First-principles data

With LDA, we obtain for indium aluminum phosphide (In₂AlP₃) (space group P-3m1) a DOS near EF (about ±0.2 eV) of 0.449 states/eV per atom. With LDA, we obtain for intermetallic Fe₅Co₄Pd (space group P4/mmm) a DOS near EF (about ±0.2 eV) of 0.810 states/eV per atom, an electron spin polarization in an energy window around EF of -64.72 % and a largest local spin magnetic moment μ_spin of 2.787 μ_B. Calculations on the (110) surface of beta-brass (CuZn) (space group Pm-3m) (8.4 Å film) with LDA (remark: doubtful) yield a DOS near EF (about ±0.2 eV) of 0.347 states/eV per atom. Calculations on intermetallic Ga₂Cu (space group P-3m1) with SCAN yield a DOS near EF (about ±0.2 eV) of 0.249 states/eV per atom and a ⟨vF⟩ of 11.38 10⁵ m/s. With PBE, we obtain for CoCuGa2 (space group Fm-3m) (on the lattice of CoCuAl2) a DOS near EF (about ±0.2 eV) of 0.509 states/eV per atom, a ⟨vF⟩ of 5.796 10⁵ m/s and a largest local spin magnetic moment μ_spin of 0.000 μ_B. Calculations on intermetallic RhIrAl₂ (space group P4/mmm) (at the lattice parameters of RhNiAl₂) with LDA yield a DOS near EF (about ±0.2 eV) of 0.228 states/eV per atom and a ⟨vF⟩ of 4.861 10⁵ m/s. With PBE+SOC, we obtain for hafnium tantalum nitride (HfTaN₂) (space group P-6m2) a DOS near EF (about ±0.2 eV) of 0.316 states/eV per atom and a ⟨vF⟩ of 4.947 10⁵ m/s. With PBE+D3(BJ), we obtain for K2PbSiO4 (space group Pmmm) a DOS near EF (about ±0.2 eV) of 0.256 states/eV per atom. Calculations on a sheet of TiSe2 (two layers, parallel, Se over Ti) with PBE yield a DOS near EF (about ±0.2 eV) of 0.289 states/eV per atom. Calculations on intermetallic Hf₂Pd (space group I4/mmm) ((001) plane strained biaxially by +1%, remaining dimensions unchanged) with PBEsol yield a DOS near EF (about ±0.2 eV) of 0.600 states/eV per atom, a ⟨vF⟩ of 4.823 10⁵ m/s, a polarization-averaged intraband plasma energy of 4.669 eV, a Drude ħω_p (ab-plane component) of 4.729 eV, an intraband plasma energy for polarisation parallel to the c axis of 4.546 eV and a ρ × λ (directional average) of 12.32 10⁻¹⁶ Ω m². With r²SCAN, we obtain for CrB-type nickel monoboride ((100)-plane biaxial strain: -1.6%) a DOS near EF (about ±0.2 eV) of 0.272 states/eV per atom, a ⟨vF⟩ of 4.693 10⁵ m/s, a polarization-averaged intraband plasma energy of 4.867 eV, a ρ × λ (directional average) of 11.81 10⁻¹⁶ Ω m², a strain energy per atom of 5.662 meV/atom and an average in-plane normal stress (+ tensile, − compressive) of -7.516 GPa. With PBEsol, we obtain for hcp Sc (space group P63/mmc) (remark: doubtful) a DOS near EF (about ±0.2 eV) of 1.944 states/eV per atom. With PBEsol, we obtain for V (space group Im-3m) (-0.75% biaxial strain in the (110) plane) a DOS near EF (about ±0.2 eV) of 1.699 states/eV per atom, a ⟨vF⟩ of 4.107 10⁵ m/s, a polarization-averaged intraband plasma energy of 8.486 eV, a ρ × λ (directional average) of 3.323 10⁻¹⁶ Ω m², a strain energy per atom of 0.795 meV/atom and an average in-plane normal stress (+ tensile, − compressive) of -1.376 GPa. In the lab, unstrained V (Im-3m) shows a plasma energy of 4.92 eV (from infrared Drude fit, optical). Calculations on AlB2-type HfB2 (space group P6/mmm) (-0.8% uniaxial strain along [0001]) with PBEsol yield a DOS near EF (about ±0.2 eV) of 0.102 states/eV per atom, a polarization-averaged intraband plasma energy of 4.697 eV, a Drude ħω_p (ab-plane component) of 4.811 eV, an intraband plasma energy for polarisation parallel to the c axis of 4.461 eV, a ρ × λ (directional average) of 22.05 10⁻¹⁶ Ω m² and a ρ0λ within the basal plane of 20.91 10⁻¹⁶ Ω m². Calculations on hafnium zirconium niobium nitride (HfZr₂NbN₄) (space group P-6m2) with r²SCAN yield a DOS near EF (about ±0.2 eV) of 0.352 states/eV per atom, a Voigt–Reuss–Hill shear modulus of 161.7 GPa, a modulus of elasticity (Hill average) of 406.4 GPa, a C11 of 525.9 GPa, a C12 of 152.7 GPa and a C13 of 149.7 GPa. With WC, we obtain for fluorite-type Ga₂Au a DOS near EF (about ±0.2 eV) of 0.309 states/eV per atom and a ⟨vF⟩ of 11.18 10⁵ m/s. Calculations on intermetallic TaRhAl₂ (space group P4/mmm) (at the lattice parameters of TaRhCo₂) with LDA yield a DOS near EF (about ±0.2 eV) of 0.459 states/eV per atom and a ⟨vF⟩ of 5.515 10⁵ m/s. With PBEsol, we obtain for intermetallic PdAg₂Sn (space group Fm-3m) a DOS near EF (about ±0.2 eV) of 0.348 states/eV per atom and a ⟨vF⟩ of 9.356 10⁵ m/s. Calculations on CsCl-type MgLu with PBEsol yield a DOS near EF (about ±0.2 eV) of 1.109 states/eV per atom, a ⟨vF⟩ of 3.797 10⁵ m/s, a Voigt–Reuss–Hill shear modulus of 26.66 GPa, a modulus of elasticity (Hill average) of 67.33 GPa, a C11 of 60.50 GPa and a C12 of 40.65 GPa. With PBEsol, we obtain for platinum telluride (PtTe) (space group R-3m) a DOS near EF (about ±0.2 eV) of 0.488 states/eV per atom and a ⟨vF⟩ of 8.016 10⁵ m/s. Calculations on fluorite-type lutetium dihydride (space group Fm-3m) (pressurized to 8 GPa) with PBE yield a DOS near EF (about ±0.2 eV) of 0.184 states/eV per atom and a ⟨vF⟩ of 7.404 10⁵ m/s. With PBE, we obtain for barium zirconium tin selenide (Ba₂ZrSnSe₆) (space group P4/mmm) a DOS near EF (about ±0.2 eV) of 0.405 states/eV per atom. Calculations on strontium palladium phosphide (SrPd₂P₂) (space group I4/mmm) with r²SCAN yield a DOS near EF (about ±0.2 eV) of 0.351 states/eV per atom. Calculations on infinite-layer CuCaO₂ ((100) plane strained biaxially by +2%, remaining dimensions unchanged) with PBEsol yield a DOS near EF (about ±0.2 eV) of 0.180 states/eV per atom, a ⟨vF⟩ of 6.601 10⁵ m/s, a polarization-averaged intraband plasma energy of 4.259 eV, a ρ × λ (directional average) of 18.81 10⁻¹⁶ Ω m², a strain energy per atom of 7.878 meV/atom and an average in-plane normal stress (+ tensile, − compressive) of 5.172 GPa.